crystal, space group, functional, remark, result
intermetallic ZnZrTa, Cmme, r2SCAN meta-GGA, doubtful, cell volume V (Z = 4) 219.1 Å³
vanadium phosphide (VP2), C2/m, DFT-LDA, -, cell volume V (12 atoms) 156.9 Å³
SOF2, P21/c, r²SCAN+rVV10, -, cell volume V 475.5 Å³; number of formula units Z 8
ordered Zr0.5Ti0.5Se2, P2/m, rVV10, -, cell volume V (6 atoms) 145.3 Å³
TaSb2N3, P4/mmm, DFT (PBEsol), -, cell volume V (Z = 1) 85.72 Å³
rubidium cerium gadolinium sulfide (Rb7Ce4GdS12), P2/m, r²SCANh, -, cell volume V 720.7 Å³; number of formula units Z 1
rubidium cesium selenide (RbCsSe), P4/nmm, HSE06 hybrid DFT, -, cell volume V (Z = 2) 265.7 Å³
sodium beryllium hydride (NaBeH3), C2/m, HSE06 hybrid DFT, -, cell volume V 243.6 Å³; number of formula units Z 4
cadmium zinc selenide (Cd2ZnSe3), P3m1, DFT (PBEsol), -, cell volume V (Z = 1) 157.4 Å³
BeHCl, C2/m, r²SCAN+rVV10, -, cell volume V 186.5 Å³; number of atoms in the cell 12; volume per atom 15.54 Å³
TeI2, P42/mnm, r²SCAN+rVV10, -, cell volume V 290.8 Å³; number of atoms in the cell 6
CuSbOSe, R3m, WC, -, cell volume V (hexagonal axes) 224.6 Å³; number of formula units Z 3; volume per atom 18.72 Å³